Simulation summary

Calculations on Fe8Co4SiGe3 in P-43m, cubic with DFT-HSE06 yield a computed E_gap of 0.00 eV.
Calculations on Al2Se5 (aluminum selenide) in I4/m, tetragonal (-0.5% biaxial strain parallel to (001)) with DFT-PBEsol yield a computed E_gap of 1.67 eV.
With DFT-HSE06, we obtain for Cu2FeSnSe4 in I-42m a computed E_gap of 1.03 eV. In experiments on Cu2FeSnSe4 (stannite, I-42m), the optical gap is 1.18 eV (approximate, film grown at 400 C, UV-visible spectrophotometry).
With DFT-r2SCAN, we obtain for La3IrSn3 intermetallic in C2/m, monoclinic a computed E_gap of 0.00 eV.
Calculations on NbMnFeSi (niobium manganese iron silicide) in F-43m, cubic with DFT-HSE06 yield a computed E_gap of 0.96 eV.
With vdW-DF-C09, we obtain for Pt5CuP (platinum copper phosphide) in P4/mmm, tetragonal ((001) plane strained biaxially by +1.5%, remaining dimensions unchanged) a computed E_gap of 0.00 eV.
With DFT-HSE06, we obtain for VOF3 in Pc a computed E_gap of 4.80 eV.
Calculations on CaPtNpO6 in P-31c with DFT-HSE06 yield a computed E_gap of 2.99 eV.
With DFT-r2SCAN, we obtain for Zr3NiRhAuZn3 in P-6 a computed E_gap of 0.00 eV.
With DFT-HSE06, we obtain for RhUS3 (rhodium uranium sulfide) in Pnma, orthorhombic a computed E_gap of 0.26 eV.
With HSE12, we obtain for PbSnSSe in C2/m, monoclinic a computed E_gap of 0.36 eV.
Calculations on C4H10N8O8 in P21/c, monoclinic with DFT-HSE06 yield a computed E_gap of 4.75 eV.
With r2SCAN+rVV10, we obtain for LaPSe in Pnma, orthorhombic a computed E_gap of 0.70 eV.
Calculations on Tl2BiInCl6 (thallium bismuth indium chloride) in R3, rhombohedral with DFT-HSE06 yield a computed E_gap of 2.77 eV.
With DFT-HSE06, we obtain for Rh3CuIn2 in P4/mmm a computed E_gap of 0.00 eV.
With DD-r2SCANH, we obtain for MgBe4S2Se3 in R3m, rhombohedral a computed E_gap of 4.18 eV.
With G0W0@HSE06, we obtain for Rb2CuVS4 (rubidium copper vanadium sulfide) in Fddd, orthorhombic (at the r2SCAN+rVV10 geometry) a computed E_gap of 2.67 eV.
With DFT-HSE06, we obtain for AgTiF6 (silver titanium fluoride) in C2/m, monoclinic a computed E_gap of 3.11 eV.
With DFT-r2SCAN, we obtain for AlTi2N3 (aluminum titanium nitride) in P3m1, trigonal a computed E_gap of 0.00 eV.
Calculations on PbSnS2 in P63mc with DFT-HSE06 yield a computed E_gap of 1.15 eV. Experiment gives PbSnS2 (Pnma) an optical gap of 1.05 eV.
With r2SCAN+U+rVV10, we obtain for RbNiAsBr6 in P312, trigonal a computed E_gap of 2.55 eV.
Calculations on ordered Cd0.5Hg0.5S in P3m1, trigonal ((1+1) SL) with DFT-HSE06 yield a computed E_gap of 0.99 eV.
With DFT-r2SCAN, we obtain for Ba4MgAl intermetallic in P4/mmm, tetragonal a computed E_gap of 0.00 eV.
With HSE06+D3, we obtain for GeAsSe in Pnna a computed E_gap of 1.98 eV.
Calculations on wurtzite aluminum nitride in P63mc, hexagonal (geometry optimized with r2SCAN) with an optimally tuned hybrid yield a computed E_gap of 6.48 eV. Experiment gives it a band gap of 6.28 eV (hexagonal, 0 K).
With DFT-HSE06, we obtain for Sr3In4O9 (strontium indium oxide) in R32, rhombohedral a computed E_gap of 3.03 eV.
With DD-RSH-CAM, we obtain for ScAl5N6 in P-4m2 (+1.6% biaxial strain in the (110) plane) a computed E_gap of 4.57 eV.
With DFT-HSE06, we obtain for (NF4)(BF4) in P-43m a computed E_gap of 7.09 eV.
Calculations on Rb2KVF6 (rubidium potassium vanadium fluoride) in P-1, triclinic with DFT-HSE06 yield a computed E_gap of 3.68 eV.
With DFT-HSE06, we obtain for BiAl3S3 (bismuth aluminum sulfide) in R3m, rhombohedral a computed E_gap of 1.69 eV.
Calculations on K2NaAs2 in C2/c with DFT-HSE06 yield a computed E_gap of 0.23 eV.
With DFT-HSE06, we obtain for Li2TlMgSbSe4 in Cm, monoclinic a computed E_gap of 1.07 eV.